DFT results

## ReK₂O₃ (Immm)
GGA-PBEsol results
unit-cell volume (Z = 2): 212.3 Å³

## Y₂GeCl₈ (C2/m)
r2SCAN+rVV10 results
unit-cell volume: 546.9 Å³
number of atoms in the cell: 22

## Zr₃Lu (Pmm2)
rMS-RPBEl results
unit-cell volume (Z = 1): 98.20 Å³
volume per atom: 24.55 Å³

## Rb₂SiF₆ (Fm-3m)
r²SCAN results
conventional cell volume (36 atoms): 592.9 Å³

## Cu₃NiLa₂ (Pmm2)
r²SCAN results
cell volume (Z = 1): 121.3 Å³

## WZnO₄ (F-43m)
PET-OMAD-S (machine-learned potential) results
unit-cell volume (Z = 4): 618.5 Å³

## Ru₂TaLuGe₂ (P-62m)
GGA-PBE results
unit cell volume: 299.2 Å³
number of formula units Z: 3

## MgCu₅O₈ (I-4m2)
r2SCAN+U results
unit-cell volume (28 atoms): 282.0 Å³

## Ru₃P (I-4)
r²SCAN results
cell volume (32 atoms): 420.2 Å³

## α-SnS
HISS results
volume of the unit cell: 202.0 Å³
number of atoms in the cell: 8

## ZnAu₂SiS₄ (I-4)
HSE06 results
unit-cell volume: 329.3 Å³
number of atoms in the cell: 16
volume per atom: 20.58 Å³

## Na2O (Fm-3m)
GGA-PBEsol results
unit cell volume: 169.0 Å³
number of atoms in the cell: 12
volume per atom: 14.08 Å³

## ZnCd₂Ni₂Ca (P6/mmm)
r²SCAN results
unit cell volume: 319.3 Å³
number of atoms in the cell: 18

## TaBa₂ScO₆ (Amm2)
PET-OMAD-S (machine-learned potential) results
remark: doubtful
unit cell volume: 276.2 Å³
number of formula units Z: 2
volume per atom: 13.81 Å³

## Ru2Co2NiSi10 (R3m)
GGA-PBEsol results
unit-cell volume (hexagonal axes): 605.9 Å³
number of formula units Z: 3

## AlRu₄TiGe₂ (I4/mmm)
r²SCAN results
conventional cell volume (16 atoms): 216.6 Å³
volume per atom: 13.54 Å³

## InAg₂Ti (Fm-3m)
SCAN results
unit cell volume (Z = 4): 282.4 Å³
volume per atom: 17.65 Å³

## Ti2ZnIn (Fm-3m)
r²SCAN results
unit-cell volume (Z = 4): 276.5 Å³

## AgMg2ScSe4 (Cmmm)
r2SCAN+rVV10 results
volume of the unit cell (Z = 2): 337.0 Å³

## Nb₂ZrO₅ (C2/m)
r²SCAN results
unit cell volume: 408.3 Å³
number of atoms in the cell: 32
volume per atom: 12.76 Å³

## Y₅Gd₁₁O₂₄ (C2)
r²SCAN results
unit-cell volume: 1239 Å³
number of atoms in the cell: 80
volume per atom: 15.49 Å³

## C₁₂H₁₇PS₃ (P2₁)
r2SCAN+rVV10 results
unit cell volume: 664.6 Å³
number of formula units Z: 2

## RuFe₃ (Pmmn)
r²SCAN results
volume of the unit cell: 99.84 Å³
number of atoms in the cell: 8
volume per atom: 12.48 Å³

## AgTiF₆ (P-1)
vdW-DF results
cell volume V (8 atoms): 116.6 Å³
volume per atom: 14.57 Å³

## RuCo₂Si₆ (P-3m1)
LDA results
cell volume V (Z = 1): 117.4 Å³

## PtAgNi2Al4 (Amm2)
GGA-PBEsol results
unit-cell volume (16 atoms): 214.6 Å³

## Zn₂SrGe₂ (I4/mmm)
GGA-PBE results
cell volume V: 210.4 Å³
number of formula units Z: 2

## In₂O₃ (C2/m)
GGA-PBEsol results
unit cell volume (20 atoms): 263.9 Å³

## AlSi₂C₂N (P3m1)
r²SCAN results
unit-cell volume (6 atoms): 62.28 Å³

## Fe3Pd5 (Cmmm)
r²SCAN results
cell volume V (16 atoms): 225.1 Å³

## Cd2SnGeP2As2 (C2)
vdW-DF-C09 results
unit cell volume: 411.2 Å³
number of formula units Z: 2

## Zn₃PbS₂Te₂ (R3m)
PET-OMat-S (machine-learned potential) results
conventional cell volume (hexagonal axes): 663.6 Å³
number of formula units Z: 3